{"formula": "Y₃Ga₄Al₇", "sg": "#12", "xc": "r2SCAN meta-GGA", "elastic stiffness C46 [GPa]": -1.0}
{"formula": "ethanol (C₂H₆O)", "sg": "#7", "xc": "r2SCAN+rVV10", "elastic stiffness C11 [GPa]": 17.8, "elastic stiffness C12 [GPa]": 9.4, "elastic stiffness C13 [GPa]": 7.6, "elastic stiffness C22 [GPa]": 14.6, "elastic stiffness C23 [GPa]": 6.4, "elastic stiffness C33 [GPa]": 23.5}
{"formula": "Ag₂₅Bi₃O₁₈", "sg": "#147", "xc": "r2SCAN meta-GGA", "elastic stiffness C11 [GPa]": 122, "elastic stiffness C12 [GPa]": 91.2, "elastic stiffness C13 [GPa]": 71.2, "elastic stiffness C33 [GPa]": 91.3, "elastic stiffness C44 [GPa]": 9.3, "elastic stiffness C14 [GPa]": 1.8}
{"formula": "Sr₄GaSb₄", "sg": "#137", "xc": "r2SCAN+rVV10", "elastic stiffness C11 [GPa]": 58.8, "elastic stiffness C12 [GPa]": 38.6, "elastic stiffness C13 [GPa]": 18.7, "elastic stiffness C33 [GPa]": 72.4, "elastic stiffness C44 [GPa]": 12.5, "elastic stiffness C66 [GPa]": 32.0}